Computed values

With DFT (r2SCAN), we obtain for Ca6Au3Ge5 [Cm] a mean Bader charge (Ca) of 1.39 e, a mean Bader charge (Au) of -1.00 e and a mean Bader charge (Ge) of -1.07 e.
With r²SCAN+rVV10, we obtain for monoclinic BiSn4Se7 [#8] a mean Bader charge (Bi) of 1.10 e, a mean Bader charge (Sn) of 1.09 e and a mean Bader charge (Se) of -0.78 e.
With DFT (r2SCAN), we obtain for YB6 [Pm-3m] a mean Bader charge (Y) of 1.93 e and a mean Bader charge (B) of -0.32 e.
Calculations on tetragonal Zr5Ru4Cu [#123] with DFT (r2SCAN) yield a mean Bader charge (Zr) of 1.51 e, a mean Bader charge (Ru) of -1.58 e and a mean Bader charge (Cu) of -1.20 e.